Calculated properties

BaSrBiS4 (P-1, #2) by r2SCAN+rVV10 => magnetization M 0.00 μB per atom
K2GeTeO6 (R3, #146) by DFT (r2SCAN) => magnetization M 0.00 μB per atom
Co4NiRh (P21/m, #11) by DFT (r2SCAN) => magnetization M 1.50 μB per atom
RbAc2CuTeSe3 (Cmcm, #63) by DFT (r2SCAN) => magnetization M 0.00 μB per atom